glassy Zr18.18Al18.18O63.64 (at.%), C-for-Al substitution (CAl), mean across sites; HSE06 (remark: this method missed its lab check; a learned potential made the glass); unrelaxed charge transition level from E_VBM, 0 → +1 in the 0 geometry: 1.89 eV; Ec − E_vert(0→+1): 3.39 eV
hexagonal GST124 (space group R-3m), 121Sb Mössbauer spectrum; r2SCAN+rVV10; isomer shift (IS) at the Sb site relative to InSb: -6.03 mm/s
glassy (Al2O3)0.69(La2O3)0.31; r2SCAN+rVV10 (remark: a learned potential made the glass); volumetric mass density: 4.32 g/cm3
BaMgIn3 (space group I-4m2), (001) biaxial strain, ε = +1%; r2SCAN (remark: without LO-TO splitting); highest-frequency Γ mode without LO–TO splitting: 188 cm-1
Ni3Cr2O8 (space group C2221); r2SCAN+U; Nv at 300 K: 1.7e+20 per cm³; ΔE to next VB (same spin): 0.10 eV; E_VBM − E_VBM(opposite spin): 1.26 eV
ScZrIn6 (space group P4/mmm); r2SCAN; unscreened Drude plasma energy: 5.36 eV; minimum Drude plasma frequency over polarization directions: 5.30 eV; lowest plasmon energy ħω_pl: 12.53 eV; plasmonic quality factor −ε1/ε2 at 633 nm: 0.17; percentage of solar radiation absorbed by an opaque slab: 34 %; visible transmittance T_vis at a film thickness of 10 nm: 17 %
TiZrCN (space group P4mm); r2SCAN; a: 3.180 Å; cell length c: 8.975 Å; crystal density: 6.041 g/cm3; average nearest-neighbor distance ⟨dNN⟩: 2.154 Å
Li2In2GeSe6 (space group Cc); r2SCANh; calculated energy band gap: 2.25 eV; vs experiment: band gap 2.3 eV
NpHfS4 (space group C2/m); r2SCAN+rVV10; formation energy relative to the convex hull: 86 meV/atom; cohesion energy: 5.73 eV atom⁻¹; crystal density: 6.05 g/cm3; SOC-corrected formation energy: -1.742 eV atom⁻¹
Fr3ICl2 (space group P-3m1); r2SCAN+rVV10 shifted to the HSE06 gap; n(E ⊥ c) at 589 nm: 1.70; refractive index n in the crystallographic c direction at λ = 589 nm: 1.71
Ca3AlN3 (space group P21/c), N on Al's site; HSE06; (3-/2-) charge transition level above the VBM: 2.57 eV; (3-/2-) charge transition level below the CBM: 1.08 eV; (4-/3-) charge transition level above the VBM: 2.85 eV; (4-/3-) charge transition level below the CBM: 0.79 eV
(10-17)-oriented La2N surface (space group R-3m); r2SCAN; E_vac − EF: 2.60 eV